Calculated properties

- Gd3CdAlS7 [P63]: r²SCAN EFG V_zz (Gd) -10.2 ×10²¹ V/m², gadolinium electric field gradient (EFG) asymmetry parameter 0.06, Gd NQCC (absolute value) 312 MHz, highest-frequency Gd NQR line 156 MHz, EFG V_zz (Cd) 1.74 ×10²¹ V/m², cadmium electric field gradient (EFG) asymmetry parameter 0.00